compound  symmetry  method  real part of the relative permittivity at 633 nm  Im(ε) at 633 nm
Mg$_{3}$RuY  P2$_{1}$/m  r2SCAN meta-GGA  -5.6  16
AuPSn$_{2}$  R-3m  r2SCAN meta-GGA  -21  27
CTe$_{2}$V$_{2}$  R-3m  r2SCAN+rVV10  7.6  22
LaMgPd6  P4/mmm  r2SCAN meta-GGA  3.7  17
HoRh$_{2}$Si$_{2}$  I4/mmm  r2SCAN meta-GGA  -2.6  18
AlAu$_{2}$Y  P6$_{3}$/mmc  r2SCAN meta-GGA  -0.77  11
AsKRh$_{2}$Sb  I4mm  r2SCAN meta-GGA  11  11
Bi3Te2Se  P-3m1  r2SCAN+rVV10  19  40
PdPt$_{5}$Ti$_{2}$  Pbam  r2SCAN meta-GGA  17  48
GaScSn  Cmcm  r2SCAN meta-GGA  -6.9  23
AuCa$_{3}$Pd$_{3}$  Cmcm  r2SCAN meta-GGA  -3.8  12
AuMnZr$_{2}$  P4/mmm  r2SCAN meta-GGA  -4.0  22
In$_{4}$NiY  Cmcm  r2SCAN meta-GGA  -5.7  28
Al$_{2}$SnY  P4/mmm  r2SCAN meta-GGA  -8.3  24
Hf$_{2}$MoRu  P4/mmm  r2SCAN meta-GGA  2.6  20
Ga$_{2}$LaRu$_{3}$  P6/mmm  r2SCAN meta-GGA  -7.0  16